formula, symmetry, theory, remark, result
GaAlP2, No. 156, SCAN, -, volume of the unit cell 82.00 Å³; number of formula units Z 1
TaMo, No. 166, DFT-PBEsol, -, volume of the unit cell (hexagonal axes) 101.2 Å³; number of atoms in the cell 6
KMg2Cd2P3, No. 166, DFT-r2SCAN, -, "volume of the unit cell (hexagonal axes, Z = 3) 570.8 Å³"
CrTi3Sb2(PO4)6, No. 1, r²SCAN+U, -, volume of the unit cell 469.1 Å³; number of atoms in the cell 36; volume per atom 13.03 Å³
CeNiGa2, No. 65, DFT-r2SCAN, -, volume of the unit cell (16 atoms) 303.5 Å³
CaFe2O4-type strontium indate, -, B3LYP, -, volume of the unit cell 382.5 Å³; number of formula units Z 4
silver cobalt oxide, No. 186, BLYP, -, volume of the unit cell (Z = 2) 92.16 Å³
Al6NP4As, No. 156, PET-OMAD-S (machine-learned potential), -, volume of the unit cell (12 atoms) 228.7 Å³
Sc2SnTe, No. 129, DFT-r2SCAN, -, volume of the unit cell (Z = 2) 205.9 Å³
sodium yttrium chloride, No. 148, r²SCAN+rVV10, -, volume of the unit cell (hexagonal axes) 1585 Å³; number of formula units Z 6
La2Ni2In, No. 65, DFT-r2SCAN, -, volume of the unit cell (Z = 2) 231.2 Å³
KMg4BiAs2, No. 166, r²SCAN+rVV10, -, volume of the unit cell (hexagonal axes) 648.5 Å³; number of atoms in the cell 24
SrBiO2Cl, No. 11, r²SCAN+rVV10, -, volume of the unit cell (Z = 2) 214.5 Å³
RuCuAl, Fmmm, DFT-PBEsol, -, volume of the unit cell (Z = 8) 317.8 Å³
Cu8Zn2Si, No. 12, DFT-r2SCAN, -, volume of the unit cell 260.7 Å³; number of formula units Z 2
MgCd7Si4, No. 215, SCAN, -, volume of the unit cell (12 atoms) 258.0 Å³
strontium peroxide, No. 212, DFT-r2SCAN, -, volume of the unit cell (12 atoms) 290.4 Å³; volume per atom 24.20 Å³
AlAg, R-3m, DFT (LDA), -, "volume of the unit cell (hexagonal axes, 6 atoms) 93.84 Å³"
RhCo6Pt, P-6m2, r²SCAN+rVV10, -, volume of the unit cell (Z = 1) 93.65 Å³; volume per atom 11.71 Å³
AgTlSSe, I212121, DFT-HSE06, -, volume of the unit cell (Z = 4) 438.9 Å³; volume per atom 27.43 Å³
In2Ga4Si3O15, No. 11, HSEsol, -, volume of the unit cell (Z = 2) 597.1 Å³
cubic zirconia, No. 225, r²SCAN+D3(BJ), -, volume of the unit cell (12 atoms) 130.9 Å³
Hf2CN, No. 166, DFT-PBE, -, "volume of the unit cell (hexagonal axes, Z = 3) 146.1 Å³; volume per atom 12.17 Å³"
cubic strontium fluoride, No. 225, PET-OMAD-S (machine-learned potential), -, volume of the unit cell (12 atoms) 190.8 Å³
Zn3Al, Cmmm, DFT-HSE06, doubtful: it relaxed to a cell whose proportions differ from the given one's by over 8%, volume of the unit cell (8 atoms) 125.3 Å³; volume per atom 15.66 Å³
silver aluminum telluride, No. 122, revTPSS, -, volume of the unit cell 487.2 Å³; number of formula units Z 4; volume per atom 30.45 Å³
K2CoVF6, No. 225, r²SCAN+U, -, volume of the unit cell 551.6 Å³; number of formula units Z 4; volume per atom 13.79 Å³
Al2B4N5P, No. 38, rev-vdW-DF2, -, volume of the unit cell (Z = 2) 261.2 Å³
Pt3Si2, Cmcm, HISS, -, volume of the unit cell 293.8 Å³; number of atoms in the cell 20
Sr2Ca4Te3Se3, No. 12, DFT-PBEsol, -, volume of the unit cell 714.6 Å³; number of atoms in the cell 24
TaSi3Ge4, No. 215, DFT-PBEsol, -, volume of the unit cell (8 atoms) 180.9 Å³
Sc6N5, C2/m, DFT-r2SCAN, -, volume of the unit cell (Z = 2) 276.1 Å³